Within r²SCAN, Al2Mg3Si6O18 in Cccm is found to have a net moment of 0.00 μB per formula unit.
Within PBE0, osmium tetrachloride in Cmmm is found to have a net moment of 0.00 μB per formula unit.
Within r²SCAN, La2MgRe3 in P63/mmc is found to have a net magnetic moment of 0.00 μB per formula unit.
Within PBE, rutile vanadium dioxide in P4_2/mnm is found to have a total magnetic moment per formula unit of 1.00 μB.
Zr2TiFe3 in R-3m was studied in mTASK (remark: doubtful; another spin order may be lower), where its magnetic moment equals 3.60 μB/formula unit.
Within r2SCAN+rVV10, InTlCs4Sb4 in Pnma is found to have a magnetic moment of 0.00 μB/formula unit.
SnRhTlBr6 in P1 was studied in vdW-DF-cx, where its magnetic moment equals 0.00 μB/formula unit.
Within r²SCAN, Sn6MnLa17O36 in P1 (remark: the magnetic order is undecided) is found to have a total magnetic moment of 4.00 μB/formula unit.
ZrCaSe2 in P6_3/mmc was studied in HSE06, where its net moment equals 0.00 μB per formula unit.
Within r²SCAN, B2 AlSc in Pm-3m is found to have a magnetic moment of 0.00 μB per formula unit.
AlCd2AgS4 in I-42m was studied in HSE06, where its net moment equals 0.00 μB per formula unit.
Within rSCAN, iron platinum in Pm-3m (remark: another spin order may be lower) is found to have a magnetic moment of 3.7 μB per formula unit.
Rb2PdAu2(CN)4 in P-1 was studied in r2SCANh, where its net moment equals 0.00 μB/formula unit.
Within rev-vdW-DF2, FeVN2Br2 in P-6m2 (remark: another spin order may be lower) is found to have a net moment of 4.47 μB/formula unit.
Fe7Sn in I4/mmm was studied in TPSS (remark: another spin order may be lower), where its net moment equals 16.78 μB/formula unit.
beta-zinc molybdate was studied in LDA, where its net moment per formula unit equals 0.00 μB.